CoAgCl3 [C2/c, #15]
functional: r2SCAN+U+rVV10 shifted to the HSE06 gap
refractive index at 589 nm at 17° to the c axis: 1.90
refractive index nb at 589 nm: 1.91
refractive index at 589 nm for light polarized at 30° to a: 1.94

Mn3MgO7 [R-3, #148]
functional: r2SCAN+U shifted to the HSE06 gap
refractive index perpendicular to the c axis at 589 nm: 2.50
refractive index nc at 589 nm: 2.12

SnCs2ICl3 [I4mm, #107]
functional: r2SCAN+rVV10 shifted to the HSE06 gap
refractive index perpendicular to the c axis at 589 nm: 2.66
refractive index nc at 589 nm: 2.00

BiLiBr4 [C2/m, #12]
functional: r2SCAN shifted to the HSE06 gap + SOC
refractive index at 589 nm for light polarized at 48° to a: 2.41
refractive index nb at 589 nm: 2.51
refractive index at 589 nm at 19° to the c axis: 2.62

CsNa2Fe3P4O14Cl [C2/c, #15]
functional: r2SCAN+U shifted to the HSE06 gap
refractive index nc at 589 nm: 1.68
refractive index n at 589 nm for polarisation normal to (100): 1.70
refractive index nb at 589 nm: 1.71

BiPbLiF8 [I-4, #82]
functional: r2SCAN shifted to the HSE06 gap
refractive index perpendicular to the c axis at 589 nm: 1.71
refractive index nc at 589 nm: 1.75

VNbO5 [P21/c, #14]
functional: r2SCAN shifted to the HSE06 gap
refractive index at 589 nm at 4° to the c axis: 2.22
principal refractive index at 589 nm (axis close to the bc-plane normal): 2.23
refractive index nb at 589 nm: 2.23

Zr2N2Se [Immm]
functional: r2SCAN shifted to the HSE06 gap
refractive index na at 589 nm: 3.24
refractive index nb at 589 nm: 2.81
refractive index nc at 589 nm: 2.73